DFT results

formula & symmetry & theory & result \\
\hline
rhombohedral Li₂CaMgCl₆ & R3, #146 & r2SCAN & electron density of states mass 3.5 m_e; effective density of conduction states at 300 K 1.6e+20 per cm³; distance to the next conduction band 0.26 eV; hole mass 3.9 m_e; hole density of states mass 4.9 m_e; effective density of valence states at 300 K 2.7e+20 per cm³ \\
monoclinic C₄H₄Li₂O₆ & P2₁/c, #14 & r2SCAN+rVV10 & electron density of states mass 5.8 m_e; effective density of conduction states at 300 K 3.5e+20 per cm³; distance to the next conduction band 0.00 eV; hole mass 7.6 m_e; hole density of states mass 7.0 m_e; effective density of valence states at 300 K 4.7e+20 per cm³ \\
tetragonal Mg₂CrF₆ & P4₂/mnm, #136 & r2SCAN+U & electron density of states mass 7.7 m_e; effective density of conduction states at 300 K 5.3e+20 per cm³; distance to the next conduction band of its spin 0.00 eV; distance to the conduction bottom of the other spin 1.09 eV; hole density of states mass 36 m_e; effective density of valence states at 300 K 5.3e+21 per cm³ \\
trigonal CaMg₅As₄ & P3̄m1, #164 & r2SCAN & electron density of states mass 1.7 m_e; effective density of conduction states at 300 K 5.7e+19 per cm³; distance to the next conduction band 0.16 eV; hole mass 0.36 m_e; hole density of states mass 0.55 m_e; effective density of valence states at 300 K 1e+19 per cm³ \\
triclinic Er₇C₂NI₁₂ & P1̄, #2 & r2SCAN+rVV10 & electron density of states mass 1.9 m_e; effective density of conduction states at 300 K 6.6e+19 per cm³; distance to the next conduction band 0.14 eV; hole mass 8.6 m_e; hole density of states mass 6.1 m_e; effective density of valence states at 300 K 3.8e+20 per cm³ \\
beta-BaMo₂TeO₉ & - & r2SCAN & electron density of states mass 11 m_e; effective density of conduction states at 300 K 9.4e+20 per cm³; distance to the next conduction band 0.00 eV; hole mass 6.9 m_e; hole density of states mass 8.5 m_e; effective density of valence states at 300 K 6.2e+20 per cm³ \\
tetragonal RbCmS₄ & P4/nbm, #125 & r2SCAN+rVV10 & electron density of states mass 3.0 m_e; effective density of conduction states at 300 K 1.3e+20 per cm³; distance to the next conduction band of its spin 0.20 eV; hole mass 0.66 m_e; hole density of states mass 1.4 m_e; effective density of valence states at 300 K 4.3e+19 per cm³ \\
rhombohedral NaGe₃SbTe₅ & R3m, #160 & r2SCAN+rVV10 & electron density of states mass 1.8 m_e; effective density of conduction states at 300 K 6.1e+19 per cm³; distance to the next conduction band 0.00 eV; hole mass 0.44 m_e; hole density of states mass 1.5 m_e; effective density of valence states at 300 K 4.6e+19 per cm³ \\
monoclinic RbCu₂(CN)₃·H₂O & P2₁/c, #14 & r2SCAN+rVV10 & electron density of states mass 1.8 m_e; effective density of conduction states at 300 K 6.1e+19 per cm³; distance to the next conduction band 0.01 eV; hole mass 2.7 m_e; hole density of states mass 7.6 m_e; effective density of valence states at 300 K 5.2e+20 per cm³ \\
triclinic K₂InVF₆ & P1̄, #2 & r2SCAN+U & electron density of states mass 15 m_e; effective density of conduction states at 300 K 1.4e+21 per cm³; distance to the next conduction band of its spin 1.32 eV; distance to the conduction bottom of the other spin 1.23 eV; hole mass 11 m_e; hole density of states mass 9.0 m_e \\
rhombohedral Fr₂NaAlF₆ & R3̄m, #166 & r2SCAN & electron density of states mass 0.41 m_e; effective density of conduction states at 300 K 6.5e+18 per cm³; distance to the next conduction band 1.64 eV; hole mass 14 m_e; hole density of states mass 18 m_e; effective density of valence states at 300 K 1.9e+21 per cm³ \\
gamma-NaAsSe₂ & Pc, #7 & r2SCAN+rVV10 & electron density of states mass 1.0 m_e; effective density of conduction states at 300 K 2.7e+19 per cm³; distance to the next conduction band 0.07 eV; hole mass 2.5 m_e; hole density of states mass 2.2 m_e; effective density of valence states at 300 K 8.4e+19 per cm³ \\
triclinic C₁₇H₁₁N₃ & P1̄, #2 & r2SCAN+rVV10 & electron density of states mass 3.8 m_e; effective density of conduction states at 300 K 1.9e+20 per cm³; distance to the next conduction band 0.19 eV; hole mass 6.7 m_e; hole density of states mass 6.3 m_e; effective density of valence states at 300 K 4e+20 per cm³ \\
triclinic NaFe₄Mo₅O₂₀ & P1̄, #2 & r2SCAN+U & electron density of states mass 9.7 m_e; effective density of conduction states at 300 K 7.5e+20 per cm³; distance to the next conduction band of its spin 0.00 eV; hole density of states mass 8.2 m_e; effective density of valence states at 300 K 5.9e+20 per cm³; distance to the next valence band of its spin 0.07 eV \\
orthorhombic KAgCu₂Cl₄ & I222, #23 & r2SCAN+rVV10 & electron density of states mass 0.56 m_e; effective density of conduction states at 300 K 1.1e+19 per cm³; distance to the next conduction band 1.23 eV; hole mass 1.3 m_e; hole density of states mass 1.3 m_e; effective density of valence states at 300 K 3.7e+19 per cm³ \\
triclinic Li₂ZnW₂O₈ & P1̄, #2 & r2SCAN & electron density of states mass 4.5 m_e; effective density of conduction states at 300 K 2.4e+20 per cm³; distance to the next conduction band 0.17 eV; hole mass 1.2 m_e; hole density of states mass 2.6 m_e; effective density of valence states at 300 K 1.1e+20 per cm³ \\
CaAg2ZnF8 & P-1 & r2SCAN & electron density of states mass 10 m_e; effective density of conduction states at 300 K 8.1e+20 per cm³; distance to the next conduction band of its spin 0.07 eV; hole mass 7.1 m_e; hole density of states mass 9.1 m_e; effective density of valence states at 300 K 6.9e+20 per cm³ \\
rhombohedral Na₂Mn₃Cl₈ & R3̄m, #166 & r2SCAN+U & electron density of states mass 6.2 m_e; effective density of conduction states at 300 K 3.9e+20 per cm³; distance to the next conduction band of its spin 0.00 eV; hole mass 3.7 m_e; hole density of states mass 5.6 m_e; effective density of valence states at 300 K 3.3e+20 per cm³ \\
Rb2PbZnF6 & Fm-3m & r2SCAN & electron density of states mass 2.1 m_e; effective density of conduction states at 300 K 7.8e+19 per cm³; distance to the next conduction band 1.19 eV; hole mass 0.93 m_e; hole density of states mass 2.4 m_e; effective density of valence states at 300 K 9.2e+19 per cm³ \\
tetragonal Cs₄AuICl₂ & I4/mmm, #139 & r2SCAN+rVV10 & electron density of states mass 6.2 m_e; effective density of conduction states at 300 K 3.9e+20 per cm³; distance to the next conduction band 0.00 eV; hole mass 1.1 m_e; hole density of states mass 1.7 m_e; effective density of valence states at 300 K 5.3e+19 per cm³ \\
triclinic C₁₆H₂₂CuN₄O₁₀ & P1̄, #2 & r2SCAN+rVV10 & electron density of states mass 15 m_e; effective density of conduction states at 300 K 1.5e+21 per cm³; distance to the next conduction band of its spin 0.91 eV; distance to the conduction bottom of the other spin 0.92 eV; hole density of states mass 13 m_e; effective density of valence states at 300 K 1.1e+21 per cm³ \\
cubic Hf₃Pd₃Sb₄ & I4̄3d, #220 & r2SCAN & electron density of states mass 0.71 m_e; effective density of conduction states at 300 K 1.5e+19 per cm³; distance to the next conduction band 0.00 eV; hole mass 1.9 m_e; hole density of states mass 11 m_e; effective density of valence states at 300 K 9.4e+20 per cm³ \\
NaCl-type LiI & - & r2SCAN+rVV10 & electron density of states mass 1.2 m_e; effective density of conduction states at 300 K 3.2e+19 per cm³; distance to the next conduction band 0.88 eV; hole mass 1.0 m_e; hole density of states mass 6.9 m_e; effective density of valence states at 300 K 4.6e+20 per cm³ \\
monoclinic KMnPO₃F₃ & P2₁/c, #14 & r2SCAN+U & electron density of states mass 11 m_e; effective density of conduction states at 300 K 9.7e+20 per cm³; distance to the next conduction band of its spin 0.00 eV; distance to the conduction bottom of the other spin 2.02 eV; hole mass 2.9 m_e; hole density of states mass 2.6 m_e \\
cubic Cs₂PbMgBr₆ & Fm3̄m, #225 & r2SCAN+rVV10 & electron density of states mass 0.95 m_e; effective density of conduction states at 300 K 2.3e+19 per cm³; distance to the next conduction band 1.43 eV; hole mass 1.5 m_e; hole density of states mass 6.2 m_e; effective density of valence states at 300 K 3.9e+20 per cm³ \\
monoclinic Na₂LaCeTi₄O₁₂ & C2, #5 & r2SCAN+U & electron density of states mass 2.0 m_e; effective density of conduction states at 300 K 7e+19 per cm³; distance to the next conduction band of its spin 0.00 eV; distance to the conduction bottom of the other spin 0.03 eV; hole mass 40 m_e; hole density of states mass 10 m_e \\
tetragonal PaNpO₆ & I4/mmm, #139 & r2SCAN & electron density of states mass 47 m_e; effective density of conduction states at 300 K 8.2e+21 per cm³; distance to the next conduction band 0.58 eV; hole mass 0.86 m_e; hole density of states mass 1.1 m_e; effective density of valence states at 300 K 2.8e+19 per cm³ \\
monoclinic Rb₂S₂O₃·H₂O & C2/m, #12 & r2SCAN & electron density of states mass 0.76 m_e; effective density of conduction states at 300 K 1.7e+19 per cm³; distance to the next conduction band 0.20 eV; hole mass 5.8 m_e; hole density of states mass 5.6 m_e; effective density of valence states at 300 K 3.3e+20 per cm³ \\
triclinic SrAuF₆ & P1̄, #2 & r2SCAN & electron density of states mass 21 m_e; effective density of conduction states at 300 K 2.5e+21 per cm³; distance to the next conduction band of its spin 0.14 eV; hole mass 12 m_e; hole density of states mass 17 m_e; effective density of valence states at 300 K 1.7e+21 per cm³ \\
BeIn2Se4 & I-42m & r2SCAN+rVV10 & electron density of states mass 0.17 m_e; effective density of conduction states at 300 K 1.8e+18 per cm³; distance to the next conduction band 1.85 eV; hole mass 0.84 m_e; hole density of states mass 1.4 m_e; effective density of valence states at 300 K 4.1e+19 per cm³ \\
monoclinic MnCl₂·2H₂O & C2/m, #12 & r2SCAN+U+rVV10 & electron density of states mass 0.43 m_e; effective density of conduction states at 300 K 7e+18 per cm³; distance to the next conduction band of its spin 0.22 eV; hole mass 2.5 m_e; hole density of states mass 6.5 m_e; effective density of valence states at 300 K 4.2e+20 per cm³ \\
RbLiCu2Cl4 & I222 & r2SCAN+rVV10 & electron density of states mass 0.64 m_e; effective density of conduction states at 300 K 1.3e+19 per cm³; distance to the next conduction band 1.05 eV; hole mass 1.4 m_e; hole density of states mass 1.4 m_e; effective density of valence states at 300 K 4.1e+19 per cm³ \\